DFT results

Calculations on Na5CuN2 (I4/mmm) (at 2 GPa) with r2SCAN yield a volume per atom of 21.7 Å^3/atom. Calculations on W₂SiC (Imm2) with OFR2 yield a volume per atom of 12.7 Å^3/atom.